Computed values

the study of adsorption in HSE06 (starting from r²SCAN's structures) gives the (101) surface of CaAl2O4 in P21/m an adsorption energy of F by HSE06 of 1.351 eV.